Calculated properties

Fe₃Si₂ in R-3m was studied in PBEsol+DMFT, where its electronic heat capacity coefficient γ equals 57.10 mJ/(mol K²). Within PBEsol+DMFT, Ir₂NbTiCa in I-4m2 is found to have an electronic heat capacity coefficient γ of 8.020 mJ/(mol K²). GdKP₄O₁₂ in C2/c was studied in r²SCAN, where its isochoric heat capacity (50 K) equals 56 J/(mol K), its isochoric heat capacity (100 K) equals 130 J/(mol K), its isochoric heat capacity (200 K) equals 227 J/(mol K), its isochoric heat capacity (298 K) equals 290 J/(mol K), its isochoric heat capacity (600 K) equals 382 J/(mol K) and its isochoric heat capacity (1000 K) equals 421 J/(mol K). CePtBi in F-43m was studied in r²SCAN+rVV10, where its vibrational entropy (50 K) equals 24.3 J/(mol K), its vibrational entropy (100 K) equals 61.5 J/(mol K), its vibrational entropy (200 K) equals 108.9 J/(mol K), its vibrational entropy (298 K) equals 137.7 J/(mol K), its vibrational entropy (600 K) equals 189.6 J/(mol K) and its vibrational entropy (1000 K) equals 227.7 J/(mol K). Within r²SCAN, Y4Ni3Zn in Pmm2 is found to have an energy above hull of 16 meV/atom, a cohesive energy of 4.35 eV/atom, a states at Fermi level of 0.68 per eV per atom, an unenhanced Sommerfeld coefficient of 12.80 mJ/(mol K²) and a density of 5.96 g/cm³. NiCo₂ in C2/m was studied in r²SCAN, where its energy above hull equals 23 meV/atom, its cohesive energy equals 4.70 eV/atom, its states at Fermi level equals 0.93 per eV per atom, its unenhanced Sommerfeld coefficient equals 6.57 mJ/(mol K²) and its density equals 9.18 g/cm³. Al₉Ir₃La₂ in Cmcm was studied in r²SCAN, where its energy above hull equals 0.0 meV/atom, its cohesive energy equals 5.28 eV/atom, its states at Fermi level equals 0.36 per eV per atom, its unenhanced Sommerfeld coefficient equals 11.8 mJ/(mol K²), its density equals 7.46 g/cm³ and its formation energy with spin-orbit coupling equals -0.883 eV/atom. Within r²SCAN+rVV10, melt-quenched amorphous As₀.₅Te₀.₃₃Ga₀.₁₇ (remark: a learned potential made the glass) is found to have a vibrational entropy at 300 K of 5.02 k_B per atom and a zero-point energy of 24.9 meV/atom.